Computed values

CoPdPt2 (P4/mmm, No. 123), udud magnetic order by GGA-PBEsol → magnetic moment 0.00 μB per atom
Ba5GaSi2 (I4/mcm) by r2SCAN meta-GGA → magnetic moment 0.09 μB per atom
Mn3S5Zr (Cmcm, No. 63) by r2SCAN+rVV10 → magnetic moment 0.00 μB per atom
BaRuVO6 (P312) by r2SCAN meta-GGA → magnetic moment 0.00 μB per atom
Na2Sc2TcO6 (C2/m) by r2SCAN meta-GGA → magnetic moment 0.00 μB per atom
AgF8Na2Pb (Cmmm, No. 65) by r2SCAN meta-GGA → magnetic moment 0.00 μB per atom
Cr5Ir (P4/mmm, No. 123) by r2SCAN meta-GGA (remark: doubtful) → magnetic moment 0.51 μB per atom
HgO4Pu (P21/c, No. 14) by r2SCAN+U → magnetic moment 0.33 μB per atom
Ni2Sc2Te (P-6m2, No. 187), lattice fixed to that of Y2Ni2Te by GGA-PBEsol → magnetic moment 0.02 μB per atom
Cu2CdGeTe3Se (Cm) by r2SCAN+rVV10 → magnetic moment 0.00 μB per atom
OSe3Zr2 (R-3m, No. 166) by r2SCAN+rVV10 → magnetic moment 0.00 μB per atom
Cr5GaS8 (Cm, No. 8) by r2SCAN meta-GGA → magnetic moment 0.21 μB per atom